{"compound": "Bi3AsTe3", "space_group": "P21/m, #11", "system": "hole carriers", "method": "r2SCAN + SOC", "remark": "The undoped crystal's own electrons and holes change the coefficient by 10 μV/K or more up to 10²⁰ per cm³ at 300 K, up to 10²¹ at 600 K and up to 10²¹ at 900 K, and the second set's often at heavier doping and lower temperature too. Those values, of which some even have their sign reversed, hang on the overlap, and on giving electrons and holes the same relaxation time. r2SCAN can close a real gap. HSE06 gives these bands no gap", "Seebeck coefficient α for a doping density of 1e+18/cm³ at 900 K [μV K⁻¹]": -106, "Seebeck coefficient α for a doping density of 1e+19/cm³ at 900 K [μV K⁻¹]": -105, "Seebeck coefficient α for a doping density of 1e+20/cm³ at 900 K [μV K⁻¹]": -93, "Seebeck coefficient α for a doping density of 1e+21/cm³ at 900 K [μV K⁻¹]": 48}
{"compound": "PbS", "space_group": "Pm-3m", "system": "holes", "method": "HSE06 + SOC", "Seebeck coefficient α for a doping density of 1e+18/cm³ at 900 K [μV K⁻¹]": 84, "Seebeck coefficient α for a doping density of 1e+19/cm³ at 900 K [μV K⁻¹]": 85, "Seebeck coefficient α for a doping density of 1e+20/cm³ at 900 K [μV K⁻¹]": 87, "Seebeck coefficient α for a doping density of 1e+21/cm³ at 900 K [μV K⁻¹]": 93}
{"compound": "calcium zinc oxysulfide", "space_group": "P63mc, #186", "system": "conduction electrons", "method": "r2SCAN + SOC", "Seebeck coefficient α for a doping density of 1e+18/cm³ at 900 K [μV K⁻¹]": -481, "Seebeck coefficient α for a doping density of 1e+19/cm³ at 900 K [μV K⁻¹]": -286, "Seebeck coefficient α for a doping density of 1e+20/cm³ at 900 K [μV K⁻¹]": -120}
{"compound": "indium(III) antimonide-I", "system": "conduction electrons", "method": "HSE06 + SOC", "Seebeck coefficient α for a doping density of 1e+18/cm³ at 900 K [μV K⁻¹]": -107, "Seebeck coefficient α for a doping density of 1e+19/cm³ at 900 K [μV K⁻¹]": -115}
{"compound": "Ba8As5F", "space_group": "I-4, #82", "system": "hole carriers", "method": "r2SCAN + SOC", "remark": "The undoped crystal's own electrons and holes change the coefficient by 10 μV/K or more up to 10¹⁸ per cm³ at 900 K, and the second set's often at heavier doping and lower temperature too. Those values hang on the gap, and on giving electrons and holes the same relaxation time. r2SCAN usually makes a gap too narrow. HSE06 gives these bands a gap of 1.40 eV", "Seebeck coefficient α for a doping density of 1e+18/cm³ at 900 K [μV K⁻¹]": 620, "Seebeck coefficient α for a doping density of 1e+19/cm³ at 900 K [μV K⁻¹]": 497, "Seebeck coefficient α for a doping density of 1e+20/cm³ at 900 K [μV K⁻¹]": 302, "Seebeck coefficient α for a doping density of 1e+21/cm³ at 900 K [μV K⁻¹]": 125}
{"compound": "aluminium titanate", "space_group": "Cmc21, #36", "system": "conduction electrons", "method": "HSE06 + SOC", "Seebeck coefficient α for a doping density of 1e+18/cm³ at 900 K [μV K⁻¹]": -822, "Seebeck coefficient α for a doping density of 1e+19/cm³ at 900 K [μV K⁻¹]": -624, "Seebeck coefficient α for a doping density of 1e+20/cm³ at 900 K [μV K⁻¹]": -426, "Seebeck coefficient α for a doping density of 1e+21/cm³ at 900 K [μV K⁻¹]": -226}
{"compound": "orthorhombic osmium diboride", "space_group": "Pmmn, #59", "system": "hole carriers", "method": "r2SCAN + SOC", "remark": "The undoped crystal's own electrons and holes change the coefficient by 10 μV/K or more up to 10²¹ per cm³ at 300 K, up to 10²¹ at 600 K and up to 10²¹ at 900 K, and the second set's often at heavier doping and lower temperature too. Those values, of which some even have their sign reversed, hang on the overlap, and on giving electrons and holes the same relaxation time. r2SCAN can close a real gap. HSE06 gives these bands no gap", "Seebeck coefficient α for a doping density of 1e+18/cm³ at 900 K [μV K⁻¹]": -6, "Seebeck coefficient α for a doping density of 1e+19/cm³ at 900 K [μV K⁻¹]": -6, "Seebeck coefficient α for a doping density of 1e+20/cm³ at 900 K [μV K⁻¹]": -6, "Seebeck coefficient α for a doping density of 1e+21/cm³ at 900 K [μV K⁻¹]": -4}
{"compound": "CaS2O3·6H2O", "space_group": "P-1, #2", "system": "hole carriers", "method": "HSE06 + SOC", "remark": "The holes are so heavy that they may hop rather than move in bands, which the calculation assumes", "Seebeck coefficient α for a doping density of 1e+18/cm³ at 900 K [μV K⁻¹]": 827, "Seebeck coefficient α for a doping density of 1e+19/cm³ at 900 K [μV K⁻¹]": 628, "Seebeck coefficient α for a doping density of 1e+20/cm³ at 900 K [μV K⁻¹]": 430, "Seebeck coefficient α for a doping density of 1e+21/cm³ at 900 K [μV K⁻¹]": 228}
{"compound": "BaCuSb", "space_group": "P63/mmc", "system": "electrons", "method": "HSE06 + SOC", "Seebeck coefficient α for a doping density of 1e+18/cm³ at 900 K [μV K⁻¹]": 12, "Seebeck coefficient α for a doping density of 1e+19/cm³ at 900 K [μV K⁻¹]": -5, "Seebeck coefficient α for a doping density of 1e+20/cm³ at 900 K [μV K⁻¹]": -134, "Seebeck coefficient α for a doping density of 1e+21/cm³ at 900 K [μV K⁻¹]": -132}
{"compound": "BaSrGe", "space_group": "Pnma", "system": "holes", "method": "r2SCAN + SOC", "remark": "The undoped crystal's own electrons and holes change the coefficient by 10 μV/K or more up to 10¹⁸ per cm³ at 300 K, up to 10¹⁹ at 600 K and up to 10²⁰ at 900 K, and the second set's often at heavier doping and lower temperature too. Those values, of which some even have their sign reversed, hang on the gap, and on giving electrons and holes the same relaxation time. r2SCAN usually makes a gap too narrow. HSE06 gives these bands a gap of 0.36 eV", "Seebeck coefficient α for a doping density of 1e+18/cm³ at 900 K [μV K⁻¹]": -43, "Seebeck coefficient α for a doping density of 1e+19/cm³ at 900 K [μV K⁻¹]": 36, "Seebeck coefficient α for a doping density of 1e+20/cm³ at 900 K [μV K⁻¹]": 178, "Seebeck coefficient α for a doping density of 1e+21/cm³ at 900 K [μV K⁻¹]": 91}
{"compound": "LiKSi2O5", "space_group": "P21, #4", "system": "conduction electrons", "method": "r2SCAN + SOC", "Seebeck coefficient α for a doping density of 1e+18/cm³ at 900 K [μV K⁻¹]": -550, "Seebeck coefficient α for a doping density of 1e+19/cm³ at 900 K [μV K⁻¹]": -353, "Seebeck coefficient α for a doping density of 1e+20/cm³ at 900 K [μV K⁻¹]": -168}
{"compound": "lithium decahydro-closo-decaborate", "space_group": "P6422, #181", "system": "conduction electrons", "method": "HSE06 + SOC", "Seebeck coefficient α for a doping density of 1e+18/cm³ at 900 K [μV K⁻¹]": -754, "Seebeck coefficient α for a doping density of 1e+19/cm³ at 900 K [μV K⁻¹]": -556, "Seebeck coefficient α for a doping density of 1e+20/cm³ at 900 K [μV K⁻¹]": -357, "Seebeck coefficient α for a doping density of 1e+21/cm³ at 900 K [μV K⁻¹]": -161}
{"compound": "CaSrAs2O7", "space_group": "P-1, #2", "system": "conduction electrons", "method": "r2SCAN + SOC", "Seebeck coefficient α for a doping density of 1e+18/cm³ at 900 K [μV K⁻¹]": -547, "Seebeck coefficient α for a doping density of 1e+19/cm³ at 900 K [μV K⁻¹]": -350, "Seebeck coefficient α for a doping density of 1e+20/cm³ at 900 K [μV K⁻¹]": -166}
{"compound": "CaWON2", "space_group": "P1", "system": "electrons", "method": "r2SCAN + SOC", "remark": "The undoped crystal's own electrons and holes change the coefficient by 10 μV/K or more up to 10¹⁸ per cm³ at 900 K, and the second set's often at heavier doping and lower temperature too. Those values hang on the gap, and on giving electrons and holes the same relaxation time. r2SCAN usually makes a gap too narrow. HSE06 gives these bands a gap of 1.62 eV", "Seebeck coefficient α for a doping density of 1e+18/cm³ at 900 K [μV K⁻¹]": -551, "Seebeck coefficient α for a doping density of 1e+19/cm³ at 900 K [μV K⁻¹]": -486, "Seebeck coefficient α for a doping density of 1e+20/cm³ at 900 K [μV K⁻¹]": -292, "Seebeck coefficient α for a doping density of 1e+21/cm³ at 900 K [μV K⁻¹]": -107}
{"compound": "WO3", "space_group": "Cmcm", "system": "holes", "method": "r2SCAN + SOC", "Seebeck coefficient α for a doping density of 1e+18/cm³ at 900 K [μV K⁻¹]": 827, "Seebeck coefficient α for a doping density of 1e+19/cm³ at 900 K [μV K⁻¹]": 629, "Seebeck coefficient α for a doping density of 1e+20/cm³ at 900 K [μV K⁻¹]": 431, "Seebeck coefficient α for a doping density of 1e+21/cm³ at 900 K [μV K⁻¹]": 234}
{"compound": "Al2SrSiO3N2", "space_group": "P212121, #19", "system": "conduction electrons", "method": "r2SCAN + SOC", "Seebeck coefficient α for a doping density of 1e+18/cm³ at 900 K [μV K⁻¹]": -519, "Seebeck coefficient α for a doping density of 1e+19/cm³ at 900 K [μV K⁻¹]": -322, "Seebeck coefficient α for a doping density of 1e+20/cm³ at 900 K [μV K⁻¹]": -144}
{"compound": "vacancy-ordered double perovskite rubidium hexabromotitanate(IV)", "system": "hole carriers", "method": "r2SCAN + SOC", "Seebeck coefficient α for a doping density of 1e+18/cm³ at 900 K [μV K⁻¹]": 784, "Seebeck coefficient α for a doping density of 1e+19/cm³ at 900 K [μV K⁻¹]": 587, "Seebeck coefficient α for a doping density of 1e+20/cm³ at 900 K [μV K⁻¹]": 389, "Seebeck coefficient α for a doping density of 1e+21/cm³ at 900 K [μV K⁻¹]": 197}
{"compound": "cubic double perovskite strontium magnesium tungstate", "system": "conduction electrons", "method": "r2SCAN + SOC", "Seebeck coefficient α for a doping density of 1e+18/cm³ at 900 K [μV K⁻¹]": -811, "Seebeck coefficient α for a doping density of 1e+19/cm³ at 900 K [μV K⁻¹]": -612, "Seebeck coefficient α for a doping density of 1e+20/cm³ at 900 K [μV K⁻¹]": -414, "Seebeck coefficient α for a doping density of 1e+21/cm³ at 900 K [μV K⁻¹]": -215}
{"compound": "antiperovskite AlY3C", "system": "hole carriers", "method": "HSE06 + SOC", "Seebeck coefficient α for a doping density of 1e+18/cm³ at 900 K [μV K⁻¹]": -22, "Seebeck coefficient α for a doping density of 1e+19/cm³ at 900 K [μV K⁻¹]": -21, "Seebeck coefficient α for a doping density of 1e+20/cm³ at 900 K [μV K⁻¹]": -4, "Seebeck coefficient α for a doping density of 1e+21/cm³ at 900 K [μV K⁻¹]": 91}
{"compound": "CuYCaTe3", "space_group": "P21/m, #11", "system": "conduction electrons", "method": "r2SCAN + SOC", "remark": "The undoped crystal's own electrons and holes change the coefficient by 10 μV/K or more up to 10¹⁸ per cm³ at 600 K and up to 10¹⁹ at 900 K, and the second set's often at heavier doping and lower temperature too. Those values hang on the gap, and on giving electrons and holes the same relaxation time. r2SCAN usually makes a gap too narrow. HSE06 gives these bands a gap of 0.92 eV", "Seebeck coefficient α for a doping density of 1e+18/cm³ at 900 K [μV K⁻¹]": -148, "Seebeck coefficient α for a doping density of 1e+19/cm³ at 900 K [μV K⁻¹]": -295, "Seebeck coefficient α for a doping density of 1e+20/cm³ at 900 K [μV K⁻¹]": -168}
{"compound": "NaHgCl3", "space_group": "Pnma", "system": "electrons", "method": "HSE06 + SOC", "Seebeck coefficient α for a doping density of 1e+18/cm³ at 900 K [μV K⁻¹]": -558, "Seebeck coefficient α for a doping density of 1e+19/cm³ at 900 K [μV K⁻¹]": -361, "Seebeck coefficient α for a doping density of 1e+20/cm³ at 900 K [μV K⁻¹]": -174, "Seebeck coefficient α for a doping density of 1e+21/cm³ at 900 K [μV K⁻¹]": -44}
{"compound": "scandium sesquiselenide", "space_group": "C2/m, #12", "system": "hole carriers", "method": "r2SCAN + SOC", "remark": "The undoped crystal's own electrons and holes change the coefficient by 10 μV/K or more up to 10¹⁸ per cm³ at 900 K, and the second set's often at heavier doping and lower temperature too. Those values hang on the gap, and on giving electrons and holes the same relaxation time. r2SCAN usually makes a gap too narrow. HSE06 gives these bands a gap of 1.24 eV", "Seebeck coefficient α for a doping density of 1e+18/cm³ at 900 K [μV K⁻¹]": 278, "Seebeck coefficient α for a doping density of 1e+19/cm³ at 900 K [μV K⁻¹]": 394, "Seebeck coefficient α for a doping density of 1e+20/cm³ at 900 K [μV K⁻¹]": 213, "Seebeck coefficient α for a doping density of 1e+21/cm³ at 900 K [μV K⁻¹]": 85}
{"compound": "yttrium dititanate", "space_group": "C2/m, #12", "system": "conduction electrons", "method": "r2SCAN + SOC", "remark": "The electrons are so heavy that they may hop rather than move in bands, which the calculation assumes", "Seebeck coefficient α for a doping density of 1e+18/cm³ at 900 K [μV K⁻¹]": -879, "Seebeck coefficient α for a doping density of 1e+19/cm³ at 900 K [μV K⁻¹]": -681, "Seebeck coefficient α for a doping density of 1e+20/cm³ at 900 K [μV K⁻¹]": -482, "Seebeck coefficient α for a doping density of 1e+21/cm³ at 900 K [μV K⁻¹]": -282}
{"compound": "BaZnP2O7", "space_group": "P-1", "system": "holes", "method": "r2SCAN + SOC", "remark": "The holes are so heavy that they may hop rather than move in bands, which the calculation assumes", "Seebeck coefficient α for a doping density of 1e+18/cm³ at 900 K [μV K⁻¹]": 830, "Seebeck coefficient α for a doping density of 1e+19/cm³ at 900 K [μV K⁻¹]": 632, "Seebeck coefficient α for a doping density of 1e+20/cm³ at 900 K [μV K⁻¹]": 434, "Seebeck coefficient α for a doping density of 1e+21/cm³ at 900 K [μV K⁻¹]": 240}